Within r2SCAN meta-GGA, Hf4Rh5Sn4 in P-43m, cubic is found to have a theoretical density of 11.14 g/cm³, an E_coh per atom of 5.85 eV/atom and a D(EF) of 0.77 per eV per atom.
Within r2SCAN meta-GGA, Cs3PO4 in R3, rhombohedral is found to have a theoretical density of 4.55 g/cm³ and an E_coh per atom of 4.32 eV/atom.
When La (hexagonal, P63/mmc) is measured, the density is 6.166 g/cm³. hexagonal close-packed La was studied in DFT (PBEsol), where its theoretical density equals 6.689 g/cm³, its average distance from each atom to its closest neighbor equals 3.649 Å, its a-axis length equals 3.658 Å, its c equals 5.950 Å and its ⟨d⟩ from the La site to its 12 NNs equals 3.654 Å.
MgZn2-type CaCd2 was studied in r2SCAN meta-GGA, where its theoretical density equals 5.89 g/cm³, its energy above the lowest-energy combination of other phases equals -62 meV atom⁻¹, its E_coh per atom equals 1.78 eV/atom and its D(EF) equals 0.42 per eV per atom.
As measured, unstrained BAs (F-43m) has a density of 5.22 g/cm³. cubic BAs in F-43m, cubic (-2.25% axial strain in the [110] direction) was studied in DFT (PBEsol), where its theoretical density equals 5.309 g/cm³, its average distance from each atom to its closest neighbor equals 2.048 Å, its smallest first-neighbour distance of boron equals 2.048 Å, its longest B bond length in the first coordination shell equals 2.067 Å and its average Poisson strain equals 0.313 %.
Within r2SCAN meta-GGA, VIr3 in Pm-3m, cubic is found to have a theoretical density of 18.85 g/cm³, an energy above the lowest-energy combination of other phases of 19 meV atom⁻¹, an E_coh per atom of 7.05 eV/atom and a D(EF) of 0.44 per eV per atom.
Within r2SCAN meta-GGA, Cs2BaTe2 in P-3m1, trigonal is found to have a theoretical density of 4.30 g/cm³, an energy above the lowest-energy combination of other phases of 106 meV atom⁻¹ and an E_coh per atom of 3.08 eV/atom.
Within r2SCAN meta-GGA, LiFeF4 in P2/c, monoclinic is found to have a theoretical density of 3.25 g/cm³, an energy above the lowest-energy combination of other phases of 31 meV atom⁻¹ and an E_coh per atom of 4.40 eV/atom.
TlInPo2 in I4/mcm, tetragonal was studied in r2SCAN+rVV10, where its theoretical density equals 8.87 g/cm³ and its E_coh per atom equals 2.81 eV/atom.
Cr3O5 in C2/c was studied in r2SCAN+U, where its theoretical density equals 4.96 g/cm³, its energy above the lowest-energy combination of other phases equals 11 meV atom⁻¹ and its D(EF) equals 0.14 per eV per atom.
Co3Sn2Ge in P6/mmm, hexagonal was studied in r2SCAN meta-GGA, where its theoretical density equals 8.29 g/cm³, its E_coh per atom equals 4.01 eV/atom and its D(EF) equals 0.464 per eV per atom.
Within r2SCAN+rVV10, TlAuS2 in P4/mbm is found to have a theoretical density of 7.98 g/cm³, an energy above the lowest-energy combination of other phases of 10 meV atom⁻¹, an E_coh per atom of 3.31 eV/atom and a D(EF) of 0.04 per eV per atom.
CuNi(CN)4 in Cmcm, orthorhombic was studied in r2SCAN+rVV10, where its theoretical density equals 2.60 g/cm³, its energy above the lowest-energy combination of other phases equals 406 meV atom⁻¹ and its E_coh per atom equals 5.52 eV/atom.
Within r2SCAN+U, MnO(SO4) in Pnma, orthorhombic is found to have a theoretical density of 3.66 g/cm³.
Within r2SCAN+U, ZnMnO3 in R-3, rhombohedral is found to have a theoretical density of 5.72 g/cm³.
Within r2SCAN+rVV10, Sc3PS3 in Pm-3m, cubic is found to have a theoretical density of 3.12 g/cm³, an E_coh per atom of 5.59 eV/atom and a D(EF) of 0.043 per eV per atom.
Li2Ni2ZnGa3 in Pn-3m was studied in DFT (PBE), where its theoretical density equals 6.56 g/cm³, its E_coh per atom equals 3.08 eV/atom and its D(EF) equals 0.30 per eV per atom.
Within r2SCAN meta-GGA, Hf3Nb2Ge3 in P63/mcm is found to have a theoretical density of 10.76 g/cm³, an energy above the lowest-energy combination of other phases of -16 meV atom⁻¹, an E_coh per atom of 6.18 eV/atom and a D(EF) of 0.54 per eV per atom.
Experimentally, NaNbO3 (orthorhombic, Pbcm) has a density of 4.55 g/cm³. NaNbO3 in Pna21 was studied in r2SCAN meta-GGA, where its theoretical density equals 4.60 g/cm³, its energy above the lowest-energy combination of other phases equals -48 meV atom⁻¹ and its E_coh per atom equals 5.95 eV/atom.
Ni2CuAl in Fm-3m was studied in r2SCAN meta-GGA, where its theoretical density equals 7.67 g/cm³, its energy above the lowest-energy combination of other phases equals 24 meV atom⁻¹, its E_coh per atom equals 4.56 eV/atom and its D(EF) equals 0.52 per eV per atom.
Experiment gives GdAlO3 (perovskite, Pnma) a density of 7.44 g/cm³ (from unit-cell volume). GdAlO3 in R-3c, rhombohedral was studied in r2SCAN meta-GGA, where its theoretical density equals 7.50 g/cm³, its energy above the lowest-energy combination of other phases equals 10 meV atom⁻¹ and its E_coh per atom equals 6.80 eV/atom.
UCo3B2 in P6/mmm, hexagonal was studied in DFT (PBE), where its theoretical density equals 11.25 g/cm³, its energy above the lowest-energy combination of other phases equals -38 meV atom⁻¹, its E_coh per atom equals 6.08 eV/atom and its D(EF) equals 0.99 per eV per atom.
Within r2SCAN meta-GGA, CsAu2TaSe4 in P2, monoclinic is found to have a theoretical density of 6.28 g/cm³, an energy above the lowest-energy combination of other phases of 29 meV atom⁻¹ and an E_coh per atom of 3.94 eV/atom.
Within r2SCAN+rVV10, Cs3RbTe4 in P-6m2 is found to have a theoretical density of 4.14 g/cm³, an energy above the lowest-energy combination of other phases of 52 meV atom⁻¹ and an E_coh per atom of 2.68 eV/atom.
Within r2SCAN+rVV10, Li3AgB4 in P-6m2, hexagonal is found to have a theoretical density of 3.38 g/cm³, an E_coh per atom of 4.24 eV/atom and a D(EF) of 0.233 per eV per atom.
When SnO (P4/nmm) is measured, the density is 6.45 g/cm³ (tetragonal, 298 K). alpha-SnO in P4/nmm was studied in rev-vdW-DF2, where its theoretical density equals 6.22 g/cm³ and its energy above the lowest-energy combination of other phases equals -32 meV atom⁻¹.
Co5Ga3 in P4/mmm, tetragonal was studied in r2SCAN meta-GGA, where its theoretical density equals 8.94 g/cm³, its energy above the lowest-energy combination of other phases equals 47 meV atom⁻¹, its E_coh per atom equals 4.11 eV/atom and its D(EF) equals 0.51 per eV per atom.
Within r2SCAN meta-GGA, NaGe2N3 in Cmc21 is found to have a theoretical density of 4.78 g/cm³ and an E_coh per atom of 4.21 eV/atom.
Within r2SCAN meta-GGA, AgAsI2F6 in P2/m, monoclinic is found to have a theoretical density of 4.23 g/cm³, an energy above the lowest-energy combination of other phases of 0 meV atom⁻¹ and an E_coh per atom of 3.02 eV/atom.
Within r2SCAN+rVV10, CsFeWCl7 in P42/mmc, tetragonal is found to have a theoretical density of 4.10 g/cm³, an energy above the lowest-energy combination of other phases of 37 meV atom⁻¹ and an E_coh per atom of 3.72 eV/atom.
Within r2SCAN+rVV10, Ca7Sb3ON in Cmcm, orthorhombic is found to have a theoretical density of 3.87 g/cm³, an energy above the lowest-energy combination of other phases of 3 meV atom⁻¹ and an E_coh per atom of 4.28 eV/atom.
Measurements on Sr2N (R-3m) find a density of 3.547 g/cm³ (X-ray). Sr2N in R-3m, rhombohedral was studied in r2SCAN+rVV10, where its theoretical density equals 3.57 g/cm³, its energy above the lowest-energy combination of other phases equals -94 meV atom⁻¹, its E_coh per atom equals 3.62 eV/atom and its D(EF) equals 0.29 per eV per atom.